First-principles data

We ran HSE06 on La on Zr's site next to Sc on Hf's site in HfZrO4 in Pc (an ordered alloy) (remark: the host may rearrange around La_Zr–Sc_Hf(+2)) and found that its net magnetic moment of the defect with charge +2 is 2 μB.
We ran r2SCAN+U on MnPtF6 in R-3 and found that its energy above the convex hull is 0.0 meV atom⁻¹, its density is 5.71 g/cm^3 and its SOC-corrected formation energy is -2.147 eV per atom. Experimentally, it has a density of 5.64 g/cm³ (LiSbF6 type, powder).
We ran HSE06 on triclinic Ga3NO3 in P1 and found that its calculated lowest direct bandgap is 2.59 eV and its calculated SOC-corrected band gap is 2.59 eV.
We ran MACE-MPA-0 (machine-learned potential) on tetragonal Br5MoORb2 in I4mm (in the unit cell of Cs2MoOBr5) and found that its lowest optical phonon frequency at Γ (imaginary shown as negative) is -38.88 cm^-1.